At the DFT-PBEsol level, Ga4NP2As [Pmm2] shows a volume of the conventional unit cell (Z = 1) of 145.3 Å³ and a volume per atom of 18.16 Å³.
According to r2SCAN+SOC, Ti3Nb3Al2C4 [P-3m1] has a volume of the conventional unit cell of 157.0 Å³ and a number of atoms in the cell of 12.
At the revPBE level, cuprite cuprous oxide shows a volume of the conventional unit cell of 82.36 Å³, a number of atoms in the cell of 6 and a volume per atom of 13.73 Å³.
According to LAK, Hf2GeSiO8 [I-4m2] has a volume of the conventional unit cell (24 atoms) of 270.6 Å³.
According to rVV10, CuSi2 [P4/mmm] has a volume of the conventional unit cell of 43.68 Å³ and a number of atoms in the cell of 3.
At the r2SCAN+rVV10 level, B2 RhGa [Pm-3m] shows a volume of the conventional unit cell of 26.82 Å³ and a number of formula units Z of 1.
At the DFT-HSE06 level, LaIr [P63/mmc] shows a volume of the conventional unit cell (4 atoms) of 99.77 Å³.
According to DFT-r2SCAN, AuSn2P3 [Cc] has a volume of the conventional unit cell (24 atoms) of 584.6 Å³ and a volume per atom of 24.36 Å³.
According to B3LYP, Ni2TiAl [Fm-3m] has a volume of the conventional unit cell of 205.0 Å³ and a number of atoms in the cell of 16.
At the r2SCAN+rVV10 level, Cs4Al2S5 [P-1] shows a volume of the conventional unit cell of 705.3 Å³ and a number of formula units Z of 2.
According to DFT-HSE06, TaNb3Ru12 [Im-3m] has a volume of the conventional unit cell of 456.1 Å³, a number of formula units Z of 2 and a volume per atom of 14.25 Å³.
According to DFT-PBEsol, Ag2CdSiSTe3 [Cm] has a volume of the conventional unit cell (16 atoms) of 447.6 Å³ and a volume per atom of 27.98 Å³.
At the r2SCAN+D3(BJ)-ATM level, Cs3H2F [Immm] shows a volume of the conventional unit cell (Z = 2) of 355.3 Å³ and a volume per atom of 29.61 Å³.
At the DFT-r2SCAN level, tantalum nitride (TaN) [I41md] shows a volume of the conventional unit cell of 86.58 Å³, a number of formula units Z of 4 and a volume per atom of 10.82 Å³.
At the HSEsol level, ZrSnSe4 [P2/m] shows a volume of the conventional unit cell of 156.8 Å³, a number of atoms in the cell of 6 and a volume per atom of 26.13 Å³.
At the DFT-r2SCAN level, LiBO2 [Pna21] shows a volume of the conventional unit cell (16 atoms) of 114.7 Å³.